Calculated properties

Calculations on barium lanthanum silver sulfide (Ba₂LaAg₅S₆) [C2/m] with r²SCAN+SOC yield a undoped Seebeck coefficient (900 K) of -555 μV/K.
With r²SCAN+rVV10 shifted to the HSE06 gap, we obtain for cesium lithium cerium sulfide (Cs₂Li₂CeS₄) [C2/m] a refractive index at 589 nm (at 6° from c) of 2.19, a refractive index at 589 nm (along b) of 2.40 and a refractive index at 589 nm (nearly perpendicular to the bc plane) of 2.41.